{"compound": "Cd2UF8", "space_group": "I-42m", "method": "r²SCAN+U shifted to the HSE06 gap", "long-wavelength refractive index": 1.57, "high-frequency dielectric constant ε∞": 2.47, "n at 589 nm": 1.58, "double refraction at long wavelengths": 0.011, "Δn at 589 nm": 0.012, "Abbe value": 62}
{"compound": "Ba6As2SeS", "space_group": "P21/c", "method": "r²SCAN+rVV10 shifted to the HSE06 gap", "long-wavelength refractive index": 3.27, "high-frequency dielectric constant ε∞": 10.7, "n at 589 nm": 3.15, "double refraction at long wavelengths": 0.278, "Δn at 589 nm": 0.061, "optical absorption edge at 1 μm⁻¹ (direct transitions only) [eV]": 0.57}